Compound  Space group  Theory  Remark  Result
LaZnSn  P6_3/mmc, #194  DFT-r2SCAN  -  volume of the conventional unit cell 315.6 Å³; number of formula units Z 4; volume per atom 26.30 Å³
ZrNbAg6  Amm2, #38  DFT-PBEsol  -  unit cell volume (48 atoms) 842.4 Å³
C3H11AlOSi  C2/c, #15  r²SCAN+rVV10  -  volume of the conventional unit cell (136 atoms) 1370 Å³
YScTaNbO8  P2, #3  DFT-PBEsol  -  cell volume 143.7 Å³; number of formula units Z 1; volume per atom 11.98 Å³
In2SbS  P4/mmm  PET-OMAD-S (machine-learned potential)  -  conventional cell volume (4 atoms) 98.30 Å³
TaGeSi  P4/nmm  DFT-r2SCAN  -  conventional cell volume 96.36 Å³; number of atoms in the cell 6
CaNH  Pnma, #62  DFT-PBE  -  unit cell volume 144.4 Å³; number of atoms in the cell 12
NaSrGaF6  P2_12_12_1, #19  DFT-r2SCAN  -  conventional cell volume (Z = 4) 506.5 Å³
MgCd5Te6  P3m1, #156  PET-MAD-S 1.6 (machine-learned potential)  -  unit cell volume 419.8 Å³; number of atoms in the cell 12
CsSbS2  P2_1/c, #14  r²SCAN0  -  unit-cell volume 544.3 Å³; number of formula units Z 4
LiNb2N4  Pmm2, #25  DFT-r2SCAN  -  volume of the unit cell 93.31 Å³; number of atoms in the cell 7
VMo2W3  P4/mmm  r²SCAN+SOC  -  cell volume V (6 atoms) 92.04 Å³
Hf2ZrO6  P-3m1, #164  PET-OMAD-S (machine-learned potential)  -  unit cell volume 95.89 Å³; number of atoms in the cell 9; volume per atom 10.65 Å³
Hf2TiSe6  R-3, #148  rev-vdW-DF2  -  conventional cell volume (hexagonal axes, 27 atoms) 640.6 Å³; volume per atom 23.73 Å³
GeSe3  P2_1/m, #11  r²SCAN+rVV10  -  conventional cell volume 197.7 Å³; number of formula units Z 2
Ba2Tl3Sn  Cm, #8  DFT-r2SCAN  -  conventional cell volume 414.7 Å³; number of atoms in the cell 12; volume per atom 34.56 Å³
rhombohedral Al4C3  -  PET-MAD-S 1.6 (machine-learned potential)  -  volume of the conventional unit cell (hexagonal axes) 242.1 Å³; number of atoms in the cell 21
zinc-blende SnGe  -  DFT-PBEsol  -  unit-cell volume 228.1 Å³; number of formula units Z 4
Cu8Mg3O16  P-4, #81  DFT-r2SCAN  -  unit cell volume (27 atoms) 274.9 Å³; volume per atom 10.18 Å³
Ga2NSb  P-4m2, #115  PET-OMat-S (machine-learned potential)  -  unit-cell volume 78.58 Å³; number of formula units Z 1; volume per atom 19.64 Å³
HfGeTi2O8  P2, #3  DFT-PBEsol  -  unit cell volume (12 atoms) 141.4 Å³; volume per atom 11.79 Å³
CoTe  P6_3/mmc, #194  PET-OMat-S (machine-learned potential)  -  unit-cell volume (Z = 2) 69.97 Å³
Mn4Co4CN  P4/mmm, #123  DFT-r2SCAN  doubtful  unit-cell volume 114.3 Å³; number of formula units Z 1
Pd4Pt5Cu2  C2/m, #12  DFT-r2SCAN  -  cell volume V 319.4 Å³; number of atoms in the cell 22
SrLa2Te4  Cmcm, #63  r²SCAN+rVV10  -  conventional cell volume (Z = 4) 1066 Å³; volume per atom 38.07 Å³
MgAgAl  Amm2, #38  DFT-r2SCAN  -  unit-cell volume (Z = 8) 436.3 Å³
PbSrZr2O6  Cmmm, #65  DFT-PBEsol  -  unit cell volume 276.5 Å³; number of atoms in the cell 20; volume per atom 13.83 Å³
MnFePdNi9  P4mm  DFT-PBEsol  -  unit cell volume (Z = 1) 131.9 Å³; volume per atom 10.99 Å³
Th2Ir2In  P4/mbm, #127  DFT-r2SCAN  -  unit-cell volume (10 atoms) 231.2 Å³; volume per atom 23.12 Å³
Sc4Y4As4Bi3Sb  R3m, #160  DFT-r2SCAN  -  conventional cell volume (hexagonal axes, Z = 3) 1226 Å³
Cu2In3  P-3m1, #164  WC  -  unit cell volume 95.55 Å³; number of atoms in the cell 5
CaRu2O5  Pnma, #62  DFT-r2SCAN  -  conventional cell volume (Z = 4) 344.0 Å³